First-principles data

[SCAN] MgLaPd₂Ge₂ [P3̄m1] (remark: doubtful: it includes the strain energy of another functional's geometry): heat of formation = -0.9 eV per atom
[DFT-PBE] FeAl [Pm-3m]: heat of formation = -0.3 eV per atom; vs observed: formation enthalpy -51.04 kJ/mol (298 K)
[DFT-r2SCAN] RbLiPb₂S₃ [Cm] (remark: doubtful: it relaxed to a cell whose proportions differ from the given one's by over 8%): heat of formation = -1.0 eV per atom
[DFT-r2SCAN] NaTl-type NaIn: heat of formation = -0.3 eV per atom